DFT results

With OFR2, we obtain for ScCoC2 (Amm2) a unit cell volume (8 atoms) of 82.88 Å³.
With r²SCAN, we obtain for CePt3 (Pm-3m) a unit cell volume of 71.28 Å³ and a number of atoms in the cell of 4.
Calculations on InAl4N5 (Imm2, orthorhombic) with GGA-PBEsol yield a unit cell volume of 226.7 Å³ and a number of atoms in the cell of 20.
Calculations on Ba2Al3Ag (R-3m) with r²SCAN yield a unit cell volume (hexagonal axes, 18 atoms) of 464.0 Å³ and a volume per atom of 25.78 Å³.
Calculations on C14H6N6Se (P-1) with r2SCAN+D4 yield a unit cell volume of 549.2 Å³, a number of atoms in the cell of 54 and a volume per atom of 10.17 Å³.
Calculations on PbSi2Ge3 (Cm, monoclinic) with GGA-PBEsol yield a unit cell volume of 289.3 Å³ and a number of atoms in the cell of 12.
With r²SCAN, we obtain for Mn2AlSi (Pmmm, orthorhombic) a unit cell volume (4 atoms) of 51.92 Å³ and a volume per atom of 12.98 Å³.
With GGA-PBE, we obtain for TaRuCoIn (P4mm, tetragonal) a unit cell volume (4 atoms) of 62.95 Å³.
Calculations on Mn (manganese) (Pm-3n, cubic) with GGA-PBEsol yield a unit cell volume of 83.23 Å³ and a number of atoms in the cell of 8.
Calculations on ScPb3B3 (R3m) with PET-OMat-S (machine-learned potential) yield a unit cell volume (hexagonal axes) of 489.1 Å³ and a number of formula units Z of 3.
With PET-MAD-S 1.6 (machine-learned potential), we obtain for GeSb2Se2Te2 (I-4m2, tetragonal) a unit cell volume of 400.3 Å³, a number of atoms in the cell of 14 and a volume per atom of 28.60 Å³.
Calculations on B2NAs (P-6m2, hexagonal) with rev-vdW-DF2 yield a unit cell volume of 53.46 Å³ and a number of atoms in the cell of 4.